Calculated properties

Formula; Space group; System; Method; Result
PdGeTe4; P2/m; -; r²SCAN+rVV10; "imaginary dielectric function ε_2 (interband only) at 3 eV 5.4; imaginary dielectric function ε_2 (interband only) at 5 eV 4.7"
SrSeO3; P21/m, #11; p-type conduction; r²SCAN + SOC; "thermoelectric power at 600 K and a carrier density of 1e+18 cm⁻³ 752 uV/K; thermoelectric power at 600 K and a carrier density of 1e+19 cm⁻³ 554 uV/K; thermoelectric power at 600 K and a carrier density of 1e+20 cm⁻³ 356 uV/K; thermoelectric power at 600 K and a carrier density of 1e+21 cm⁻³ 166 uV/K"
YMgInS4; Imma, #74; -; HSE06 + SOC; Seebeck coefficient α at 900 K without doping -652 uV/K
Hf2Zr3Al; Pmc21, #26; -; r2SCAN meta-GGA; average volume per atom 21.8 Å3/atom
AgTiTe3; P21/m, #11; -; r²SCAN+rVV10; "average volume of silver atoms by Bader partitioning 21.6 Å^3; average volume of titanium atoms by Bader partitioning 10.9 Å^3; average volume of tellurium atoms by Bader partitioning 35.3 Å^3"
Bi3AsS3; P21/m, #11; p-type conduction; HSE06 + SOC; "thermoelectric power at 300 K and a carrier density of 1e+18 cm⁻³ 116 uV/K; thermoelectric power at 300 K and a carrier density of 1e+19 cm⁻³ 198 uV/K; thermoelectric power at 300 K and a carrier density of 1e+20 cm⁻³ 83 uV/K; thermoelectric power at 300 K and a carrier density of 1e+21 cm⁻³ 33 uV/K"
Ni2Fe3Sn(PO4)6(10-14) surface; R3, #146; 2 O termination above Fe2O2 and, on the other side, 2 O termination above FeSnO2; r2SCAN meta-GGA; "average surface energy 0.61 J m-2; mean surface stress (f_xx + f_yy)/2 (tension positive) 1.4 N/m"
CaNiRh; Imma, #74; -; r2SCAN meta-GGA; "Ni 3d orbital occupancy per atom 8.9; mean energy of the filled nickel 3d states measured from the Fermi level -1.59 eV; Rh 4d orbital occupancy per atom 8.6; mean energy of the filled rhodium 4d states measured from the Fermi level -2.22 eV"